First-principles data

Calculations on YOCl in R-3m with r²SCAN+D4 yield a conventional cell volume (hexagonal axes) of 349.2 Å³ and a number of atoms in the cell of 18.
Calculations on actinium iron aluminum oxide (Ac2FeAlO6) in #123 with r²SCAN+U yield a conventional cell volume (20 atoms) of 241.6 Å³.
With r²SCAN+rVV10, we obtain for gold indium telluride (AuInTe2) in #49 a conventional cell volume of 257.8 Å³ and a number of atoms in the cell of 8.
Calculations on C5 Ge9 Si2 in #6 with GGA-PBEsol yield a conventional cell volume (16 atoms) of 262.6 Å³ and a volume per atom of 16.41 Å³.
With HSE06 hybrid DFT, we obtain for monoclinic LiMnO2 in C2/m (remark: not the ground state) a conventional cell volume of 73.98 Å³ and a number of formula units Z of 2.
Calculations on samarium tungsten oxide (Sm6WO12) in #148 with r2SCAN meta-GGA yield a conventional cell volume (hexagonal axes) of 827.1 Å³ and a number of formula units Z of 3.
Calculations on lead(II) oxide (PbO) in #31 with rev-vdW-DF2 yield a conventional cell volume of 76.23 Å³ and a number of formula units Z of 2.
With OFR2, we obtain for Mg3AlGaS6 in R3m a conventional cell volume (hexagonal axes) of 679.5 Å³ and a number of atoms in the cell of 33.
Calculations on yttrium indium selenide (Y8InSe4) in #87 with GGA-PBEsol yield a conventional cell volume of 686.3 Å³ and a number of atoms in the cell of 26.
With GGA-PBEsol, we obtain for La2Rh3Ge in R-3m a conventional cell volume (hexagonal axes) of 330.8 Å³, a number of atoms in the cell of 18 and a volume per atom of 18.38 Å³.
Calculations on cesium sodium thallium chloride (Cs2NaTl3Cl6) in #12 with r²SCAN+rVV10 yield a conventional cell volume of 794.4 Å³, a number of atoms in the cell of 24 and a volume per atom of 33.10 Å³.
With HSE12s, we obtain for Sc3Pd in Immm a conventional cell volume of 172.8 Å³ and a number of formula units Z of 2.
Calculations on L12 Pd3Fe in Pm-3m with r2SCAN meta-GGA yield a conventional cell volume (Z = 1) of 57.64 Å³ and a volume per atom of 14.41 Å³.
With r2SCAN meta-GGA, we obtain for Na8UP in P4/nmm a conventional cell volume (Z = 2) of 704.6 Å³ and a volume per atom of 35.23 Å³.
With r²SCANh, we obtain for tricalcium aluminate (Ca3Al2O6) in #139 a conventional cell volume of 250.8 Å³ and a number of atoms in the cell of 22.
Calculations on intermetallic NpCo2 in #166 with PET-OMat-S (machine-learned potential) (remark: doubtful) yield a conventional cell volume (hexagonal axes) of 246.2 Å³ and a number of atoms in the cell of 18.
With r²SCAN+rVV10, we obtain for intermetallic KAu4Ga4 in #137 a conventional cell volume of 365.0 Å³ and a number of atoms in the cell of 18.
Calculations on NaBa2CoN3 in P21/m with r2SCAN meta-GGA yield a conventional cell volume of 309.5 Å³, a number of atoms in the cell of 14 and a volume per atom of 22.11 Å³.
Calculations on gamma-titanium aluminide in #123 with GGA-PBEsol yield a conventional cell volume (2 atoms) of 31.55 Å³ and a volume per atom of 15.77 Å³.
With r²SCAN+U, we obtain for K2Fe4O7 in P-31m a conventional cell volume of 161.3 Å³ and a number of atoms in the cell of 13.
With DFT-LDA, we obtain for O1 S1 Sn1 in #129 a conventional cell volume (Z = 2) of 91.62 Å³.
With HSE06 hybrid DFT, we obtain for Al3 La1 Si1 in #107 a conventional cell volume (Z = 2) of 201.0 Å³.
Calculations on copper magnesium cobalt oxide (CuMgCoO3) in #8 with r²SCAN+U yield a conventional cell volume of 231.8 Å³ and a number of atoms in the cell of 24.
With GFN1-xTB (tight binding), we obtain for rhodium metal (Rh) in #194 a conventional cell volume (4 atoms) of 57.26 Å³ and a volume per atom of 14.31 Å³.
With MACE-MPA-0 (machine-learned potential), we obtain for magnesium manganese tin bromide (Mg3Mn2SnBr18) in #2 a conventional cell volume (24 atoms) of 687.6 Å³.
Calculations on strontium nickel germanide (SrNiGe2) in #166 with MACE-MPA-0 (machine-learned potential) yield a conventional cell volume (hexagonal axes, Z = 3) of 248.1 Å³.
Calculations on MgZrH4 in P4/mmm with r2SCAN meta-GGA yield a conventional cell volume (6 atoms) of 52.86 Å³.
Calculations on lithium uranium tin sulfide (Li3USn2S6) in #12 with r2SCAN meta-GGA yield a conventional cell volume (24 atoms) of 518.6 Å³ and a volume per atom of 21.61 Å³.
With HSE06+D3, we obtain for F24 P7 Pt2 Sb1 in #160 a conventional cell volume (hexagonal axes) of 1703 Å³ and a number of atoms in the cell of 102.
Calculations on Cl5 Rb2 S1 Ta1 in #107 with PET-MAD-S 1.6+D3(BJ) (machine-learned potential) yield a conventional cell volume (Z = 2) of 494.3 Å³ and a volume per atom of 27.46 Å³.
With N12, we obtain for cesium silver niobium selenide (Cs2AgNbSe4) in #70 a conventional cell volume of 2298 Å³, a number of formula units Z of 8 and a volume per atom of 35.90 Å³.
Calculations on cesium lithium iodide (CsLiI2) in #129 with GGA-PBEsol yield a conventional cell volume of 318.1 Å³ and a number of atoms in the cell of 8.